crystal & space group & method & result \\
\hline
SrCu2Sb2O4Se2 & I4/mmm & r²SCAN+rVV10 & ε$_2$ at 0.5 eV excluding the intraband (Drude) term 6.0; ε$_2$ at 0.75 eV excluding the intraband (Drude) term 10; ε$_2$ at 1 eV excluding the intraband (Drude) term 8.3; ε$_2$ at 1.25 eV excluding the intraband (Drude) term 6.5; ε$_2$ at 1.5 eV excluding the intraband (Drude) term 4.0; ε$_2$ at 2 eV excluding the intraband (Drude) term 0.88 \\
Ca$_6$Al$_2$Sb & Immm & r2SCAN & ε$_2$ at 3 eV excluding the intraband (Drude) term 6.5; ε$_2$ at 5 eV excluding the intraband (Drude) term 4.9 \\